Computed values

Compound & Symmetry & Theory & ΔH_f [eV per atom] \\
\hline
KCuMnCl5 & C2/c & r2SCAN+U+rVV10 & -1.42 \\
Ni2AgSi4 & R-3m, rhombohedral & r²SCAN & -0.24 \\